First-principles data

According to GGA-PBE, YNi2Al5 (Immm) has a magnetic moment of 0.00 μB per formula unit.